DFT results

Y3Cu2Ag4 [C2/m, #12] / r2SCAN / 4d-projected electron count per Y site in the occupied bands 2.2 / mean energy of the filled yttrium 4d states measured from the Fermi level -2.15 eV / 3d-projected electron count per Cu site in the occupied bands 9.7 / mean energy of the filled copper 3d states measured from the Fermi level -2.88 eV / 4d-projected electron count per Ag site in the occupied bands 9.8 / mean energy of the filled silver 4d states measured from the Fermi level -5.30 eV
Ti4NbN5 [C2/m] / r2SCAN / 3d-projected electron count per Ti site in the occupied bands 2.5 / mean energy of the filled titanium 3d states measured from the Fermi level -4.10 eV / 4d-projected electron count per Nb site in the occupied bands 3.5 / mean energy of the filled niobium 4d states measured from the Fermi level -4.38 eV / 2p-projected electron count per N site in the occupied bands 4.2 / mean energy of the filled nitrogen 2p states measured from the Fermi level -5.70 eV
CsMnPuCl6 [P312] / r²SCAN+U / 5p-projected electron count per Cs site in the occupied bands 6.0 / Cs 5p-band center vs. VBM (occupied states) -7.45 eV / 3d-projected electron count per Mn site in the occupied bands 5.2 / Mn 3d-band center vs. VBM (occupied states) -3.39 eV / 6d-projected electron count per Pu site in the occupied bands 1.7 / 5f-projected electron count per Pu site in the occupied bands 5.2
SrPt2GaSi [P4/nmm, #129] / r2SCAN / 5d-projected electron count per Pt site in the occupied bands 9.0 / mean energy of the filled platinum 5d states measured from the Fermi level -3.89 eV / 4s-projected electron count per Ga site in the occupied bands 1.4 / mean energy of the filled gallium 4s states measured from the Fermi level -6.70 eV / 4p-projected electron count per Ga site in the occupied bands 2.3 / mean energy of the filled gallium 4p states measured from the Fermi level -3.27 eV
CaPt2AlSi [I-4m2, #119] / r2SCAN / 5d-projected electron count per Pt site in the occupied bands 9.1 / mean energy of the filled platinum 5d states measured from the Fermi level -4.15 eV / 3p-projected electron count per Al site in the occupied bands 2.2 / mean energy of the filled aluminum 3p states measured from the Fermi level -4.23 eV / 3p-projected electron count per Si site in the occupied bands 2.9 / mean energy of the filled silicon 3p states measured from the Fermi level -4.32 eV
KCuTiTeSe2 [Cmcm, #63] / r²SCAN+rVV10 / 5s-projected electron count per Te site in the occupied bands 1.8 / mean energy of the filled tellurium 5s states measured from the Fermi level -11.72 eV / 5p-projected electron count per Te site in the occupied bands 4.6 / mean energy of the filled tellurium 5p states measured from the Fermi level -3.22 eV / 4p-projected electron count per Se site in the occupied bands 4.8 / mean energy of the filled selenium 4p states measured from the Fermi level -3.37 eV
GaAl7O12 [R-3, #148] / r2SCAN / 2p-projected electron count per O site in the occupied bands 5.1 / O 2p-band center vs. VBM (occupied states) -2.45 eV
EuTc(PO4)2 [C2/m, #12] / r2SCAN / 3p-projected electron count per P site in the occupied bands 1.0 / mean energy of the filled phosphorus 3p states measured from the Fermi level -7.95 eV / 2p-projected electron count per O site in the occupied bands 5.0 / mean energy of the filled oxygen 2p states measured from the Fermi level -5.76 eV
MnPd4Au [Cmmm, #65] / r2SCAN / 3d-projected electron count per Mn site in the occupied bands 5.4 / mean energy of the filled manganese 3d states measured from the Fermi level -3.03 eV / 4d-projected electron count per Pd site in the occupied bands 9.4 / mean energy of the filled palladium 4d states measured from the Fermi level -2.41 eV / 5d-projected electron count per Au site in the occupied bands 9.7 / mean energy of the filled gold 5d states measured from the Fermi level -4.52 eV
Ir2VAl [P4/mmm] / r2SCAN / 5d-projected electron count per Ir site in the occupied bands 8.1 / mean energy of the filled iridium 5d states measured from the Fermi level -3.55 eV / 3d-projected electron count per V site in the occupied bands 3.8 / mean energy of the filled vanadium 3d states measured from the Fermi level -2.38 eV / 3p-projected electron count per Al site in the occupied bands 2.3 / mean energy of the filled aluminum 3p states measured from the Fermi level -5.02 eV
LaAg3F6 [P21/c, #14] / r2SCAN / 4d-projected electron count per Ag site in the occupied bands 9.9 / Ag 4d-band center vs. VBM (occupied states) -1.26 eV / 5d-projected electron count per La site in the occupied bands 0.9 / La 5d-band center vs. VBM (occupied states) -3.95 eV / 4f-projected electron count per La site in the occupied bands 0.2 / La 4f-band center vs. VBM (occupied states) -3.06 eV
Ti2VRu3 [P4/mmm, #123] / r2SCAN / 3d-projected electron count per Ti site in the occupied bands 2.8 / mean energy of the filled titanium 3d states measured from the Fermi level -2.94 eV / 3d-projected electron count per V site in the occupied bands 3.7 / mean energy of the filled vanadium 3d states measured from the Fermi level -2.69 eV / 4d-projected electron count per Ru site in the occupied bands 7.4 / mean energy of the filled ruthenium 4d states measured from the Fermi level -3.30 eV
ScAuSn [P63mc, #186] / r2SCAN / 5p-projected electron count per Sn site in the occupied bands 3.3 / mean energy of the filled tin 5p states measured from the Fermi level -3.51 eV
MgTiCoIr [F-43m, #216] / r2SCAN / 3d-projected electron count per Ti site in the occupied bands 2.9 / mean energy of the filled titanium 3d states measured from the Fermi level -2.30 eV / 3d-projected electron count per Co site in the occupied bands 8.0 / mean energy of the filled cobalt 3d states measured from the Fermi level -1.65 eV / 5d-projected electron count per Ir site in the occupied bands 8.3 / mean energy of the filled iridium 5d states measured from the Fermi level -3.05 eV
Ti2Ni2GaSb [I-42d] / r2SCAN / 3d-projected electron count per Ti site in the occupied bands 2.9 / Ti 3d-band center vs. VBM (occupied states) -1.61 eV / 3d-projected electron count per Ni site in the occupied bands 8.8 / Ni 3d-band center vs. VBM (occupied states) -2.26 eV / 4s-projected electron count per Ga site in the occupied bands 1.3 / Ga 4s-band center vs. VBM (occupied states) -6.41 eV
ZnBe2F6 [C2/c, #15] / r2SCAN / 3d-projected electron count per Zn site in the occupied bands 10 / Zn 3d-band center vs. VBM (occupied states) -2.41 eV / 2p-projected electron count per F site in the occupied bands 5.7 / F 2p-band center vs. VBM (occupied states) -2.44 eV